Calculated properties

[r2SCAN + spin-orbit coupling] tetragonal Ag₂HgSiSe₄ in I4̄2m (remark: The undoped crystal's own electrons and holes change the coefficient by 10 μV/K or more up to 10¹⁹ per cm³ at 600 K and up to 10²⁰ at 900 K, and the second set's often at heavier doping and lower temperature too. Those values, of which some even have their sign reversed, hang on the gap, and on giving electrons and holes the same relaxation time. r2SCAN usually makes a gap too narrow. HSE06 gives these bands a gap of 0.94 eV): intrinsic carrier concentration ni at T = 300 K = 9.9e+15 cm^-3, intrinsic carrier concentration ni at T = 600 K = 8e+17 cm^-3, intrinsic carrier concentration ni at T = 900 K = 4.7e+18 cm^-3
[HSE06 + spin-orbit coupling] Ag2CdSnSe4 in I-42m: intrinsic carrier concentration ni at T = 600 K = 1.9e+16 cm^-3, intrinsic carrier concentration ni at T = 900 K = 3.6e+17 cm^-3
[r2SCAN + spin-orbit coupling] cubic Li₂MgPb in Fm3̄m (remark: The undoped crystal's own electrons and holes change the coefficient by 10 μV/K or more up to 10²¹ per cm³ at 300 K, up to 10²¹ at 600 K and up to 10²¹ at 900 K, and the second set's often at heavier doping and lower temperature too. Those values hang on the overlap, and on giving electrons and holes the same relaxation time. r2SCAN can close a real gap. HSE06 gives these bands no gap): intrinsic carrier concentration ni at T = 300 K = 2.8e+21 cm^-3, intrinsic carrier concentration ni at T = 600 K = 2.8e+21 cm^-3, intrinsic carrier concentration ni at T = 900 K = 2.8e+21 cm^-3
[HSE06 + spin-orbit coupling] rhombohedral CsGeBr3 in R3m: intrinsic carrier concentration ni at T = 900 K = 1.3e+15 cm^-3
[r2SCAN + spin-orbit coupling] trigonal CaAl₂Ge₂ in P3̄m1 (remark: The undoped crystal's own electrons and holes change the coefficient by 10 μV/K or more up to 10²⁰ per cm³ at 300 K, up to 10²⁰ at 600 K and up to 10²⁰ at 900 K, and the second set's often at heavier doping and lower temperature too. Those values, of which some even have their sign reversed, hang on the overlap, and on giving electrons and holes the same relaxation time. r2SCAN can close a real gap. HSE06 gives these bands no gap): intrinsic carrier concentration ni at T = 300 K = 9.1e+19 cm^-3, intrinsic carrier concentration ni at T = 600 K = 1.2e+20 cm^-3, intrinsic carrier concentration ni at T = 900 K = 1.7e+20 cm^-3
[r2SCAN + spin-orbit coupling] CdGaON in Pca21 (remark: The undoped crystal's own electrons and holes change the coefficient by 10 μV/K or more up to 10¹⁸ per cm³ at 900 K, and the second set's often at heavier doping and lower temperature too. Those values hang on the gap, and on giving electrons and holes the same relaxation time. r2SCAN usually makes a gap too narrow. HSE06 gives these bands a gap of 1.64 eV): intrinsic carrier concentration ni at T = 600 K = 8.3e+15 cm^-3, intrinsic carrier concentration ni at T = 900 K = 2.7e+17 cm^-3
[r2SCAN + spin-orbit coupling] Ta2Pt3S8 in Pbam (remark: The undoped crystal's own electrons and holes change the coefficient by 10 μV/K or more up to 10¹⁸ per cm³ at 600 K and up to 10¹⁹ at 900 K, and the second set's often at heavier doping and lower temperature too. Those values, of which some even have their sign reversed, hang on the gap, and on giving electrons and holes the same relaxation time. r2SCAN usually makes a gap too narrow): intrinsic carrier concentration ni at T = 600 K = 6.1e+16 cm^-3, intrinsic carrier concentration ni at T = 900 K = 1.7e+18 cm^-3
[r2SCAN + spin-orbit coupling] Tb2O2Te in I4/mmm: intrinsic carrier concentration ni at T = 900 K = 3.8e+16 cm^-3
[HSE06 + spin-orbit coupling] monoclinic Ta₂PdSe₂S₄ in C2/m: intrinsic carrier concentration ni at T = 300 K = 1.7e+20 cm^-3, intrinsic carrier concentration ni at T = 600 K = 2.2e+20 cm^-3, intrinsic carrier concentration ni at T = 900 K = 2.8e+20 cm^-3
[HSE06 + spin-orbit coupling] perovskite SrTaO2N in I4/mcm: intrinsic carrier concentration ni at T = 900 K = 6.2e+14 cm^-3
[r2SCAN + spin-orbit coupling] monoclinic Ba₂GeTe₂S₂ in P2₁/m (remark: The undoped crystal's own electrons and holes change the coefficient by 10 μV/K or more up to 10¹⁸ per cm³ at 900 K, and the second set's often at heavier doping and lower temperature too. Those values hang on the gap, and on giving electrons and holes the same relaxation time. r2SCAN usually makes a gap too narrow. HSE06 gives these bands a gap of 1.49 eV): intrinsic carrier concentration ni at T = 600 K = 1.4e+15 cm^-3, intrinsic carrier concentration ni at T = 900 K = 9.8e+16 cm^-3
[r2SCAN + spin-orbit coupling] rhombohedral Sr₃Ca₃SnS₈ in R3̄m: intrinsic carrier concentration ni at T = 900 K = 1e+16 cm^-3